First-principles data

MgIrO4 (P21/c); DFT (r2SCAN); energy above hull (E_hull) 53 meV atom⁻¹; cohesive energy (E_coh) 4.82 eV atom⁻¹; DOS(E_F) 0.10 per eV per atom; unrenormalised electronic heat capacity coefficient 1.44 mJ/(mol K²); crystal density 7.18 g/cm^3; formation enthalpy with spin-orbit coupling -1.472 eV atom⁻¹
Y2Ni2Zn (Immm), +2.25% shear strain between [100] and [010]; PBEsol+DMFT; electronic specific heat coefficient 8.890 mJ/(mol K²)
RuRhPt2 (P4mm, #99); DFT (r2SCAN); energy above hull (E_hull) 0.0 meV atom⁻¹; cohesive energy (E_coh) 5.82 eV atom⁻¹; DOS(E_F) 0.85 per eV per atom; unrenormalised electronic heat capacity coefficient 8.00 mJ/(mol K²); crystal density 17.09 g/cm^3; formation enthalpy with spin-orbit coupling -0.037 eV atom⁻¹
Sr2CuPd3P4 (P-4m2, #115), (001)-plane biaxial strain: +1.5%; PBEsol+DMFT; electronic specific heat coefficient 10.36 mJ/(mol K²)
TaNi3, (0001) film, approximately 13 Å thick; PBEsol+DMFT; electronic specific heat coefficient 5.128 mJ/(mol K²)
Y2RuPdAl4 (Amm2, #38); DFT (r2SCAN); energy above hull (E_hull) 56 meV atom⁻¹; cohesive energy (E_coh) 4.86 eV atom⁻¹; DOS(E_F) 0.59 per eV per atom; unrenormalised electronic heat capacity coefficient 11.20 mJ/(mol K²); crystal density 5.38 g/cm^3
Ca3Mg3In2Ga (P-62m, #189); DFT (r2SCAN); energy above hull (E_hull) 0.0 meV atom⁻¹; cohesive energy (E_coh) 2.52 eV atom⁻¹; DOS(E_F) 0.61 per eV per atom; unrenormalised electronic heat capacity coefficient 12.96 mJ/(mol K²); crystal density 3.45 g/cm^3
Co3Ni (I4/mmm, #139), (100)-oriented surface, 3.5 Å slab; PBEsol+DMFT; electronic specific heat coefficient 181.32 mJ/(mol K²)
Mg2FeRhAs2 (Ibam, #72); DFT (r2SCAN); energy above hull (E_hull) 130 meV atom⁻¹; cohesive energy (E_coh) 3.70 eV atom⁻¹; DOS(E_F) 0.27 per eV per atom; unrenormalised electronic heat capacity coefficient 3.84 mJ/(mol K²); crystal density 5.95 g/cm^3
Mg2LuAs2 (P-3m1, #164); DFT (PBEsol); lowest zone-centre optic mode frequency (negative when imaginary) 122.8 cm⁻¹; α_V/3 (300 K) 13.28 10⁻⁶/K; Grüneisen coefficient at a temperature of 300 K 1.501; C_p(300 K) 119.70 J/(mol K); absolute entropy at 298.15 K 171.35 J/(mol K)
Cs2RbV3F12 (P-1, #2); r2SCAN+U; vibrational entropy S_vib at T = 50 K 79 J/(mol K); vibrational entropy S_vib at T = 100 K 193 J/(mol K); vibrational entropy S_vib at T = 200 K 383 J/(mol K); vibrational entropy S_vib at T = 298 K 527 J/(mol K); vibrational entropy S_vib at T = 600 K 815 J/(mol K); vibrational entropy S_vib at T = 1000 K 1039 J/(mol K)
Zr3AlC2 MAX phase (P63/mmc, #194); DFT (r2SCAN); vibrational entropy S_vib at T = 50 K 7.2 J/(mol K); vibrational entropy S_vib at T = 100 K 32.4 J/(mol K); vibrational entropy S_vib at T = 200 K 86.4 J/(mol K); vibrational entropy S_vib at T = 298 K 130.2 J/(mol K); vibrational entropy S_vib at T = 600 K 223.2 J/(mol K); vibrational entropy S_vib at T = 1000 K 296.4 J/(mol K)
Hf3CoGa3 (C2/m, #12); DFT (r2SCAN); energy above hull (E_hull) 46 meV atom⁻¹; cohesive energy (E_coh) 5.14 eV atom⁻¹; DOS(E_F) 0.55 per eV per atom; unrenormalised electronic heat capacity coefficient 9.10 mJ/(mol K²); crystal density 11.09 g/cm^3; formation enthalpy with spin-orbit coupling -0.520 eV atom⁻¹
Y2AsP (P4/mmm, #123); DFT (r2SCAN); energy above hull (E_hull) 9 meV atom⁻¹; cohesive energy (E_coh) 5.46 eV atom⁻¹; DOS(E_F) 0.07 per eV per atom; unrenormalised electronic heat capacity coefficient 0.68 mJ/(mol K²); crystal density 4.94 g/cm^3
LaNiAsN (P4/nmm, #129); DFT (r2SCAN); energy above hull (E_hull) 0.0 meV atom⁻¹; cohesive energy (E_coh) 5.08 eV atom⁻¹; DOS(E_F) 0.33 per eV per atom; unrenormalised electronic heat capacity coefficient 3.12 mJ/(mol K²); crystal density 7.46 g/cm^3
Sr3SnN (Pm-3m); r2SCAN+rVV10; vibrational entropy S_vib at T = 50 K 32.0 J/(mol K); vibrational entropy S_vib at T = 100 K 83.0 J/(mol K); vibrational entropy S_vib at T = 200 K 154.5 J/(mol K); vibrational entropy S_vib at T = 298 K 200.5 J/(mol K); vibrational entropy S_vib at T = 600 K 285.5 J/(mol K); vibrational entropy S_vib at T = 1000 K 349.0 J/(mol K)
PdAg (Fd-3m, #227); DFT (r2SCAN); energy above hull (E_hull) 0.0 meV atom⁻¹; cohesive energy (E_coh) 3.56 eV atom⁻¹; DOS(E_F) 0.53 per eV per atom; unrenormalised electronic heat capacity coefficient 2.50 mJ/(mol K²); crystal density 11.17 g/cm^3
CaCoC (P21/c, #14); r2SCAN, harmonic; r2SCAN vibrational entropy at 298 K 65.7 J/(mol K); highest optical phonon frequency at the Gamma point calculated with r2SCAN without LO/TO splitting 842 cm⁻¹; softest unstable phonon frequency calculated with the r2SCAN functional (negative, or 0 if there is none) 0 cm⁻¹; lowest optical phonon frequency ω_opt(Γ) in r2SCAN (< 0 if imaginary) 79 cm⁻¹; average phonon frequency (r2SCAN) 319 cm⁻¹; zero-point energy (ZPE) calculated with r2SCAN 59.4 meV atom⁻¹
Nb2CrMn (Fm-3m, #225); DFT (r2SCAN); lowest zone-centre optic mode frequency (negative when imaginary) 236.9 cm⁻¹; α_V/3 (300 K) 5.957 10⁻⁶/K; Grüneisen coefficient at a temperature of 300 K 1.502; C_p(300 K) 93.80 J/(mol K); absolute entropy at 298.15 K 106.24 J/(mol K)
Ca8PtIn2 (C2/m, #12); DFT (r2SCAN); energy above hull (E_hull) 47 meV atom⁻¹; cohesive energy (E_coh) 2.94 eV atom⁻¹; DOS(E_F) 0.77 per eV per atom; unrenormalised electronic heat capacity coefficient 20.0 mJ/(mol K²); crystal density 3.57 g/cm^3; formation enthalpy with spin-orbit coupling -0.466 eV atom⁻¹
V2NiPt2Pd (Pmm2, #25); PBEsol+DMFT; electronic specific heat coefficient 16.014 mJ/(mol K²)
Sc2TiInN (P4/mmm); PBEsol+DMFT; electronic specific heat coefficient 11.445 mJ/(mol K²)
ScV2Ge (Cmcm, #63); PET-OMat, harmonic, on a structure that the potential relaxed and DFT didn't; edge ratio ν_high/ν_low of the lowest-lying vibrational band gap predicted by an ML potential (1 for a gapless spectrum) 1; ZPE (MLIP) 35.9 meV atom⁻¹; vibrational entropy at 298 K from a machine-learning potential 117.6 J/(mol K)
Sc3RhCo2 (I4/mmm), at 1.5 GPa; PBEsol+DMFT; electronic specific heat coefficient 9.252 mJ/(mol K²)